Simulation summary

Formula & Symmetry & Theory & Plasma energy ħω_p [eV] & rms Fermi velocity ⟨v_F²⟩^(1/2) [×10⁵ m/s] & ρ$_{0λ}$ product [×10⁻¹⁶ Ω m²] & min. plasma freq. [eV] & max. plasma freq. [eV] & ρ × λ (best axis) [×10⁻¹⁶ Ω m²] \\
\hline
InOSc$_3$ & Cmcm, orthorhombic & r2SCAN meta-GGA & 1.69 & 2.38 & 45.4 & 1.41 & 1.96 & 33.9 \\